DFT results

CoNbF6 (R-3) | r2SCANh | Eg (r2SCANh): 1.70 eV | difference between the direct and fundamental band gaps (r2SCANh): 0.14 eV